Computed values

Q: What does r2SCAN+rVV10 give for a disordered solid solution of W(S0.889Se0.111)2 in P6_3/mmc, No. 194?
A: The mixing energy is 1.1 meV/atom, the interaction parameter is 0.016 eV per shared site, the density is 7.76 g/cm³ and the volume above Vegard's law is 0.3 %.

Task: estimate the r2SCAN+rVV10 result for BaMgMnTe3 in Cmcm, No. 63.
Answer: quadrupole coupling size (Mg) 0.735 MHz, highest NQR line (Mg) 0.220 MHz, field gradient Vzz (Mn) -1.46 ×10²¹ V/m², field gradient's asymmetry (Mn) 0.93, quadrupole coupling size (Mn) 11.6 MHz and highest NQR line (Mn) 3.12 MHz

Task: estimate the r2SCAN+rVV10 result for BaAg2GeTe3S in P1, No. 1.
Answer: electrons per atom (filled shells, Ag 4d) 9.9, band centre from the valence band top (filled shells, Ag 4d) -4.32 eV, electrons per atom (filled shells, Ba 5p) 6.0, band centre from the valence band top (filled shells, Ba 5p) -13.82 eV, electrons per atom (filled shells, Ge 4s) 1.4 and band centre from the valence band top (filled shells, Ge 4s) -10.09 eV

Task: estimate the r2SCAN+U+rVV10 result for MnIn2SnBr6 in P21/c.
Answer: energy above hull 42 meV/atom, density 4.73 g/cm³ and formation energy with spin-orbit coupling -0.879 eV/atom